Calculated properties

PBEsol+SOC predicts that Ru3AgNi2 (space group #156) (remark: another spin order may be lower) has a total magnetic moment of 0.5 μB per formula unit. HSE gives Ba2Ag2HfSe5 (space group #12) a magnetic moment of 0.00 μB per formula unit. PBE+U gives EuFe2Pt4Ga6 (space group #71) a total spin moment of 0.00 μB/formula unit. GGA-PBEsol predicts that MgCoGe (space group #129) has a net moment of 0.00 μB/formula unit. r²SCAN gives Hf4CoN2 (space group #63) (remark: the magnetic order is undecided) a total spin moment per formula unit of 0.00 μB. GGA-PBEsol predicts that CsTiF5 (space group #123) has a total magnetic moment of 0.00 μB per formula unit. r²SCAN predicts that FeZn3 (space group Pm-3m) has a net magnetic moment of 2.25 μB/formula unit. GGA-PBEsol predicts that SmLiO2 (space group #166) (remark: another spin order may be lower) has a magnetic moment of 5.0 μB/formula unit. GGA-PBEsol predicts that MnCoSn4 (space group #97) (remark: not the ground state) has a total magnetic moment of 2.75 μB/formula unit. r²SCAN predicts that Ra2BiAlO6 (space group #225) has a total magnetic moment per formula unit of 0.00 μ_B. PBEsol+U gives YTi2Mn3 (space group #123) (remark: another spin order may be lower) a total magnetic moment per formula unit of 3.52 μB. GGA-PBEsol gives CoPd2Ni2 (space group #107) (remark: another spin order may be lower) a magnetic moment of 3.81 μB/formula unit. HSE06+D3 predicts that AlTe (space group #12) has a magnetic moment of 0.00 μB/formula unit. r²SCAN gives Y2Re2O7 (space group #227) a magnetic moment of 0.00 μB per formula unit. r2SCAN+rVV10 predicts that Ba7RuBi2 (space group Cmc21) (remark: the magnetic order is undecided) has a net magnetic moment of 1.8 μB/formula unit. WC gives Pr2O2Se (space group #164) (remark: other calculations of this phase find no net moment) a net moment per formula unit of 4.0 μB. HSEsol gives Cd8Zn23InNTe31 (space group #1) a net moment per formula unit of 0.00 μB. r2SCAN+rVV10 gives Ta3C2 (space group R-3m) a total magnetic moment of 0.00 μB per formula unit. DFT-LDA predicts that AlFeCo2 (space group #123) has a total magnetic moment per formula unit of 4.69 μB. vdW-DF2 gives NiTa2O6 (space group P42/mnm) (remark: in its own antiferromagnetic order) a magnetic moment per formula unit of 0.00 μB. r2SCAN+rVV10 gives Ni2MnTe3 (space group #11) (remark: the magnetic order is undecided) a net moment of 2.44 μB/formula unit. r²SCAN gives MgNbRh2 (space group #225) a magnetic moment of 0.00 μB per formula unit. r²SCAN gives NbW2Mn4B4 (space group #139) a magnetic moment of 7.68 μB per formula unit. r²SCAN gives ZnGa2SiO6 (space group #63) a magnetic moment of 0.00 μB per formula unit.